Compound & Symmetry & System & Theory & Remark & Result \\
\hline
WNb$_2$CN$_2$ & No. 187 & - & r²SCAN & - & C$_{33}$ 681.6 GPa; C$_{44}$ 208.2 GPa; direction-averaged Drude plasma frequency 2.063 eV; free-carrier plasma energy in the ab plane 2.469 eV; Drude plasma energy ħω_p along the c axis 0.759 eV; orientation-averaged ρλ product 33.36 10⁻¹⁶ Ω m² \\
LuIrSi$_3$ & No. 107 & - & r²SCAN & - & V/N 16.6 Å^3/atom \\
wolframite indium tantalate & No. 13 & temperature: 300, bands: hse06, carriers: holes, doping: 19 & AMSET (r²SCAN's bands fitted to HSE06's, with spin-orbit coupling) & - & μ$_p$ at 300 K from AMSET 7 cm² V⁻¹ s⁻¹; AMSET hole mobility along the second-best axis at 300 K 7 cm² V⁻¹ s⁻¹; fraction of hole scattering due to polar phonons in the pure crystal at 300 K 97 %; polar optical phonon scattering rate of holes in the pure crystal at 300 K 89.1 per ps; AMSET carrier mobility at a p-type doping level of 10¹⁹ cm⁻³ and T = 300 K 7 cm² V⁻¹ s⁻¹; AMSET-predicted p-type electrical conductivity at a carrier density of 10¹⁹ cm⁻³ and T = 300 K 12 S/cm \\
NaErMg$_2$ & No. 225 & - & r²SCAN & 4f moments left out & net spin moment 0.00 μB per atom \\
LiSbO$_3$ (lithium antimonate) & No. 52 & - & PBE & - & formation energy -1.65 eV/atom \\
SrTiO3 & Ima2 & temperature: 300, grain: 20 & r²SCAN & - & maximum directional lattice thermal conductivity at 300 K from the Boltzmann transport equation with r2SCAN 6.17 W/m-K; r2SCAN BTE phonon thermal conductivity κ$_{ph}$ in the direction of poorest heat conduction at 300 K 5.03 W/m-K; ratio of κ$_L$ in the most conductive direction to that in the least conductive at 300 K (Boltzmann transport, r²SCAN) 1.23; isotopically pure average lattice thermal conductivity at 300 K (r2SCAN, BTE) 5.45 W/m-K; average frequency-normalised phonon linewidth at 300 K (Boltzmann transport, r2SCAN) 4.7 %; fraction of the phonon thermal conductivity carried by interband tunneling at 300 K (r2SCAN BTE) 20 % \\
In$_3$ICl$_2$ & No. 63 & - & r²SCAN+rVV10 & - & density ρ 4.63 g/cc; decomposition energy ΔE$_d$ (compound minus competing phases) 55 meV per atom; cohesive energy of the solid 2.80 eV/atom \\
CsCl-type RuGa & - & - & LDA & - & density of electronic states g(E) within roughly 0.2 eV on either side of the Fermi level 0.885 states/eV per atom; average v$_F$ 4.837 10⁵ m/s \\